Simulation summary

compound & space group & method & result \\
\hline
Sr$_{12}$P$_5$N$_2$ & C2/m & r2SCAN+rVV10 & modulus of rigidity 18.2 GPa; elastic modulus 47.2 GPa; Poisson's ratio 0.30; density ρ 3.46 g/cm^3; bulk modulus (K) 39.2 GPa; universal anisotropy index (5G_V/G$_R$ + K$_V$/K$_R$ − 6) 0.73 \\
CsCuS & Cmcm & r2SCAN+rVV10 & modulus of rigidity 6 GPa; elastic modulus 18 GPa \\